Simulation summary

cubic CdSc2Se4 [Fd-3m] / r²SCAN+rVV10 / rms displacement along one axis at 298 K (Cd) 0.115 Å / rms displacement along one axis at 298 K (Sc) 0.108 Å / rms displacement along one axis at 298 K (Se) 0.102 Å
orthorhombic Ca7SnN6 [Ibam] / DFT (r2SCAN) / rms displacement along one axis at 298 K (Ca) 0.092 Å / rms displacement along one axis at 298 K (Sn) 0.066 Å / rms displacement along one axis at 298 K (N) 0.095 Å
tetragonal ordered Mg0.5Hg0.5S [I-42d] / DFT (r2SCAN) / rms displacement along one axis at 298 K (Mg) 0.121 Å / rms displacement along one axis at 298 K (Hg) 0.163 Å / rms displacement along one axis at 298 K (S) 0.118 Å
SmAlO3 [Pnma] / DFT (r2SCAN) / rms displacement along one axis at 298 K (Sm) 0.062 Å / rms displacement along one axis at 298 K (Al) 0.055 Å / rms displacement along one axis at 298 K (O) 0.069 Å
cubic TaGe [P2_13] / DFT (r2SCAN) / rms displacement along one axis at 298 K (Ta) 0.058 Å / rms displacement along one axis at 298 K (Ge) 0.068 Å
full-Heusler Co2FeSi / DFT (r2SCAN) / rms displacement along one axis at 298 K (Co) 0.057 Å / rms displacement along one axis at 298 K (Fe) 0.057 Å / rms displacement along one axis at 298 K (Si) 0.062 Å
trigonal dichromium nitride [P-31m] / DFT (r2SCAN) / rms displacement along one axis at 298 K (Cr) 0.060 Å / rms displacement along one axis at 298 K (N) 0.064 Å
tetragonal NaCuC2 [P4/mmm] / DFT (r2SCAN) / rms displacement along one axis at 298 K (Na) 0.166 Å / rms displacement along one axis at 298 K (Cu) 0.146 Å / rms displacement along one axis at 298 K (C) 0.126 Å